Simulation summary

B4CrMg (space group P6/mmm, No. 191) by DFT-r2SCAN => unit cell volume 52.38 Å³, number of formula units Z 1, volume per atom 8.730 Å³